With HSE06+D3, we obtain for C8H4N2S2 (space group P21/c) a shortest distance from H to its first shell of neighbours of 1.082 Å and a longest distance from H to its first shell of neighbours of 1.082 Å.